First-principles data

Calculations on interstitial Th in ThCl4 (space group I41/amd) (in the growth that favours it most) with r2SCAN+rVV10 with HSE06 band edges (remark: From another starting structure this defect rearranged the whole cell, so a lower form exists, its energies are upper limits, and its levels may be wrong) yield a defect formation energy of the -2 charge state for E_F at the valence band edge of 10.94 eV.
With r2SCAN+rVV10, we obtain for TlTbMgBr6 (space group P-31c, No. 163) (remark: 4f levels left out) a hull distance of 31 meV atom⁻¹, a theoretical density of 4.74 g/cm³ and a ΔE_f with SOC of -1.691 eV per atom.
Calculations on MnFeTi2O6 (space group P1) (at 300 K) with r2SCAN+U yield a frequency at 50% cumulative lattice thermal conductivity of 74 cm⁻¹ and a frequency at 90% cumulative lattice thermal conductivity of 204 cm⁻¹.
Calculations on C30H24CoN4O8 (space group P-1) with r2SCAN+rVV10 yield a 45 component of the elastic stiffness tensor in Voigt notation of -12.4 GPa, a 46 component of the elastic stiffness tensor in Voigt notation of -3.7 GPa and a 56 component of the elastic stiffness tensor in Voigt notation of -1.3 GPa.
Calculations on Zr2Se3S3 (space group Pm) with r2SCAN+rVV10 yield a cell volume per atom of 23 Å3/atom.
With r2SCAN+rVV10, we obtain for rock-salt sodium bromide (space group Fm-3m, No. 225) a per-atom electron population of the occupied Br(4p) states of 5.7 and an occupied Br 4p band centre relative to the VBM of -0.90 eV.
With r²SCAN, we obtain for Sr2RhSi3 (space group Fmmm, No. 69) a shear modulus of 39.6 GPa, a Young's modulus of elasticity of 99.6 GPa, a Poisson's ratio ν of 0.26, a theoretical density of 4.35 g/cm³, an inverse volume compressibility of 65.4 GPa and a universal elastic anisotropy index of 0.38.
With BLYP, we obtain for CaRhO6Br (space group P312) (+2.4% biaxial strain in the (0001) plane, other dimensions held) a strain-induced change in total energy of 11.39 meV atom⁻¹ and a mean biaxial stress (tension positive) of 5.762 GPa.
Calculations on Si3As2O9 (space group P63/m) with r²SCAN yield a theoretical density of 3.30 g/cm³, an energy above the lowest-energy combination of other phases of 33 meV atom⁻¹ and an E_coh of 5.60 eV per atom.
With r²SCAN, we obtain for GaB3N4 (space group Pm, No. 6) (same cell size and shape as ScB3N4) a mean nearest-neighbour distance of 1.562 Å and an average of the 4 shortest interatomic distances from the Ga site of 1.973 Å.
With PBEsol+D3, we obtain for GeF4 (tetrafluorogermane) (space group I-43m, No. 217) (at 4 gigapascals) (remark: without LO-TO splitting) a highest-frequency Γ mode without LO–TO splitting of 771 cm⁻¹.
Calculations on Bi3O4Cl (space group C2/c, No. 15) with r²SCAN yield a B/G of 1.79, a longitudinal sound velocity v_L of 2.97 km/s, a shear wave velocity of 1.68 km/s, an average speed of sound of 1.87 km/s, a Θ_D of 208 K and a minimum lattice thermal conductivity of 0.49 W m⁻¹ K⁻¹.
Calculations on Ir2Rh4Al3Ga3 (space group Pmmm, No. 47) (+1.6% [100] uniaxial strain) with HSE12 yield a calculated bandgap of 0.0 eV.
With HSE, we obtain for In on Hf's site next to interstitial Li in monoclinic HfO2 (space group P21/c) (remark: shallow levels aren't counted) a highest stable charge state of 1 e.
With r²SCAN, we obtain for Y3W2N6 (space group I4/mmm, No. 139) an interband contribution to ε_2 at 0.5 eV of 28, an interband contribution to ε_2 at 0.75 eV of 23, an interband contribution to ε_2 at 1 eV of 15, an interband contribution to ε_2 at 1.25 eV of 8.7, an interband contribution to ε_2 at 1.5 eV of 6.6 and an interband contribution to ε_2 at 2 eV of 3.2.
Calculations on cubic Ge(110)/tetragonal AlGaAs2(112) [zincblende (110)], coincidence cell 2 with r2SCAN+rVV10 yield a work of separation (WoS) of 2.11 J/m^2, a d_min across the interface of 2.44 Å and an interface dipole potential step of 0.22 eV.
With r²SCAN, we obtain for ScIr3Si7 (space group R-3c, No. 167) a color coordinate L* of 74, an a* of -2, a CIELAB b* of 0.00 and a CIELAB chroma C* of 2.
Calculations on Li2RhAl (space group F-43m, No. 216) with r²SCAN yield a NN Li–Al separation of 2.58 Å, a Li–Li nearest-neighbor distance of 2.58 Å and a NN Li–Rh separation of 2.58 Å.
Calculations on amorphous Mn0.56Co0.31Hf0.13 with r²SCAN (remark: a learned potential made the glass; some cells are partly ordered) yield a specific heat capacity in the harmonic approximation at 500 K of 0.338 J/(g K) and a specific heat capacity in the harmonic approximation at 600 K of 0.340 J/(g K).
With r2SCAN+U+rVV10, we obtain for K2VBr6 (space group C2/m, No. 12) a VB effective density of states at room temperature of 1.2e+20 cm⁻³, an E(VB) − E(VB−1) in the spin channel of the valence-band maximum of 0.00 eV and an energy separation between the spin-up and spin-down valence-band maxima of 0.04 eV.
Calculations on Rh3PtGa2 (space group Pmc21, No. 26) with r²SCAN yield a Fermi-level DOS including spin-orbit effects of 0.64 per eV per atom.
With r²SCAN, we obtain for Ni3Zn2Sb (space group P-3m1, No. 164) an avg. Bader charge (Ni) of -0.23 e, an avg. Bader charge (Zn) of 0.30 e and an avg. Bader charge (Sb) of 0.09 e.
With r²SCAN, we obtain for Hf2Pd4In3 (space group P-3m1, No. 164) a Hf 5d projected DOS at the Fermi level (states/eV per Hf atom) of 0.97, a Pd 4d projected DOS at the Fermi level (states/eV per Pd atom) of 0.27, an In 5s projected DOS at the Fermi level (states/eV per In atom) of 0.054 and an In 5p projected DOS at the Fermi level (states/eV per In atom) of 0.29.
Calculations on W4Pd (space group Fmmm, No. 69) with vdW-DF2 yield a N(E) within ~0.2 eV of E_F of 0.592 states/eV per atom.